Computed values

crystal; space group; method; conventional cell volume [Å³]; number of formula units Z
RhPt2Mg3; P4/mmm; DFT (PBEsol); 90.03; 1